Computed values

At the DFT-r2SCAN level, GaP3O9 [P21/c, No. 14] (at 600 K) shows a median speed (heat carriers) of 2.5 km/s.

At the r2SCAN+rVV10 level, La2SnAs [Cmcm, No. 63] shows a bulk modulus of 65 GPa.